DFT results

- InSn (space group Pmmn): GGA-PBEsol unit cell volume 103.6 Å³, number of formula units Z 2, volume per atom 25.89 Å³
- Nb2MnRu (space group Fm-3m): GGA-PBEsol unit cell volume (16 atoms) 235.4 Å³
- HfV2Ni9 (space group P4/mmm): r²SCAN unit cell volume (12 atoms) 138.6 Å³
- In3SbTe2 (space group Immm): GGA-PBEsol unit cell volume (12 atoms) 341.6 Å³
- Ba3Pb5Si4O16 (space group Pm): MACE-MPA-0 (machine-learned potential) unit cell volume (Z = 1) 473.6 Å³, volume per atom 16.91 Å³
- In4HgTe3 (space group Cmmm): PET-OMat-S (machine-learned potential) unit cell volume 498.6 Å³, number of formula units Z 2, volume per atom 31.17 Å³
- SiSn (space group P63mc): PET-OMAD-S (machine-learned potential) unit cell volume 107.5 Å³, number of formula units Z 2, volume per atom 26.88 Å³
- CsSnI2Cl (space group Pmc21): r2SCAN+rVV10 unit cell volume (10 atoms) 415.8 Å³, volume per atom 41.58 Å³
- Ag2Al (space group Pmmn): LDA unit cell volume 94.18 Å³, number of formula units Z 2
- V (space group Im-3m): GGA-PBE unit cell volume 26.92 Å³, number of atoms in the cell 2
- MgLi2PbS4 (space group I-42m): MACE-MPA-0 (machine-learned potential) unit cell volume 372.9 Å³, number of atoms in the cell 16
- Ta6GeBi (space group I4/mmm): r²SCAN unit cell volume 630.7 Å³, number of formula units Z 4
- CrW7B8 (space group C2): GGA-PBEsol unit cell volume 321.7 Å³, number of atoms in the cell 32
- Cs[B(OH)3]Cl (space group P3): r²SCAN unit cell volume 149.8 Å³, number of formula units Z 1
- Cs2SnBr2I2 (space group I4/mmm): LDA unit cell volume (Z = 2) 588.2 Å³, volume per atom 42.01 Å³
- wurtzite magnesium sulfide: r²SCAN unit cell volume (4 atoms) 90.29 Å³